First-principles data

crystal	functional	result
rhombohedral B6As (0001) covered by face-centered cubic Au (111)	r2SCAN+rVV10	closest atomic contact across the interface 2.11 Å; interface dipole -0.0398 eV
orthorhombic SrBi2Ta2O9 (100) covered by t-HfO2 (001)	r2SCAN+rVV10	closest atomic contact across the interface 2.12 Å
Fm-3m Al(100) on P4/mbm RbAlF4(001)	r2SCAN+rVV10	closest atomic contact across the interface 3.80 Å; interface dipole 0.152 eV
Fd-3m MgAl2O4(100) on I-42m Cu2CdGeSe4(001)	r2SCAN+rVV10	closest atomic contact across the interface 1.89 Å
monoclinic Ta2O5 (100) covered by TiSi2 (001) (Fddd)	r2SCAN+rVV10	closest atomic contact across the interface 1.79 Å; interface dipole -1.25 eV
tetragonal AlInAs2 (100) [zincblende (110)] covered by orthorhombic HfSi (001)	r2SCAN+rVV10	closest atomic contact across the interface 2.40 Å; interface dipole -0.64 eV
tetragonal Ga2Te5 (101) covered by monoclinic Cu6Sn5 (110)	r2SCAN+rVV10	closest atomic contact across the interface 2.46 Å
cubic ZnSe (100) covered by chalcopyrite MgGeP2 (001)	r2SCAN+rVV10	minimum atom–atom separation across the interface 2.31 Å